First-principles data

Compound & Space group & Theory & Result \\
\hline
Y2O & P63mc, hexagonal & r2SCAN+rVV10 & cell volume 122.1 Å³; number of formula units Z 2; volume per atom 20.35 Å³ \\
MoWTaC2 & R3m, rhombohedral & DFT-PBEsol & unit cell volume (hexagonal axes, 15 atoms) 177.3 Å³ \\
MnV2 & I4/mmm, tetragonal & r2SCAN+rVV10 & conventional cell volume 72.26 Å³; number of formula units Z 2 \\
CaAu2GeS2Se2 & P21212 & DFT-r2SCAN & cell volume V (Z = 2) 398.9 Å³ \\